First-principles data

Q: What does DFT-r2SCAN give for TmCo2B2C in I4/mmm, No. 139?
A: The bulk modulus B is 193 GPa.